crystal & space group & method & result \\
\hline
trigonal Hg3Cd3SSe5 & P3m1 & PET-OMAD-S (machine-learned potential) & cell volume V 334.6 Å³; number of atoms in the cell 12 \\
rocksalt aluminum nitride & - & PBE & volume of the conventional unit cell (8 atoms) 67.38 Å³; volume per atom 8.422 Å³ \\
Ni2Lu Laves phase & Fd-3m & LDA & cell volume V (Z = 8) 325.1 Å³; volume per atom 13.55 Å³ \\
rhombohedral BiLiO2 & R-3m & WC & unit cell volume (hexagonal axes) 162.1 Å³; number of atoms in the cell 12; volume per atom 13.51 Å³ \\
cubic SnMg26Se27 & Fm-3m & r²SCANh & volume of the conventional unit cell 4469 Å³; number of atoms in the cell 216 \\
orthorhombic Cd2Mg2Cs4As3P & Fmm2 & r²SCAN & volume of the conventional unit cell 1489 Å³; number of formula units Z 4 \\
K2PbIn2O6 & Cmcm & r²SCAN & cell volume 707.5 Å³; number of formula units Z 4 \\
Cd2HgO3 & Imm2 & SevenNet-0 (machine-learned potential) & cell volume (Z = 2) 210.1 Å³ \\
wurtzite zinc telluride & P63mc & r²SCAN & cell volume 114.3 Å³; number of atoms in the cell 4 \\
tetragonal Ta2Ge & I4/mcm & r²SCAN & unit cell volume (12 atoms) 200.8 Å³ \\
Au3InAl2 & P4/mmm & PBEsol & unit cell volume (6 atoms) 105.1 Å³ \\
gallium arsenide & - & PBEsol+D3(BJ) & cell volume V (Z = 4) 176.3 Å³; volume per atom 22.04 Å³ \\
tetragonal Hg2PoTe & P4/mmm & r²SCAN & unit-cell volume (Z = 1) 117.6 Å³ \\
monoclinic Cr5Fe2Li5O12 & C2 & PBE+U & conventional cell volume 450.7 Å³; number of atoms in the cell 48 \\
monoclinic NbMg5O6 & C2/m & MS-PBEl & cell volume 239.9 Å³; number of formula units Z 2 \\
tetragonal ZrNbSi2Bi2 & P4mm & PET-OMAD-S (machine-learned potential) & unit cell volume 120.2 Å³; number of atoms in the cell 6 \\